Computed values

Na3Ag3Sb2 (space group R-3m) was studied in PET-OMat-S+D3(BJ) (machine-learned potential), where its compression modulus equals 32 GPa.

Fe2Co (space group P-3m1) was studied in vdW-DF2, where its net magnetization equals 2.27 μB/atom.

Within r²SCAN+rVV10, Zr3Nb3Ir2 (space group R32) (using the Ti3Nb3Ir2 cell parameters) is found to have a density of electronic states g(E) within roughly 0.2 eV on either side of the Fermi level of 0.698 states/eV per atom.

Ca2Rh3Ir (space group P6_3/mmc) was studied in r²SCAN, where its Rh–Rh nearest-neighbor distance equals 2.61 Å, its nearest-neighbour bond length d(Rh–Ir) equals 2.67 Å and its nearest-neighbour bond length d(Ca–Rh) equals 3.08 Å.

Within HSE06+SOC, valence-band holes in Ba3ZrSn2O9 (space group P-3m1) is found to have a maximum PF/τ at room temperature of 33 ×10¹⁰ W/(m K² s), a maximum PF/τ at 600 K of 53 ×10¹⁰ W/(m K² s) and a maximum PF/τ at 900 K of 63 ×10¹⁰ W/(m K² s).

La7Mn7TaO24 (space group R3) was studied in HSE, where its crystal density equals 6.70 g cm⁻³ and its energy above the convex hull of competing phases equals 48 meV per atom.

Ag2Sb2SeS5 (space group Cm) (at 6 GPa) was studied in r²SCAN, where its calculated bandgap equals 0.00 eV.

Cu3HfS4 (space group Amm2) was studied in r²SCAN, where its imaginary part of the interband dielectric function at 0.5 eV equals 18, its imaginary part of the interband dielectric function at 0.75 eV equals 4.5, its imaginary part of the interband dielectric function at 1 eV equals 3.4, its imaginary part of the interband dielectric function at 1.25 eV equals 2.3, its imaginary part of the interband dielectric function at 1.5 eV equals 2.1 and its imaginary part of the interband dielectric function at 2 eV equals 3.0.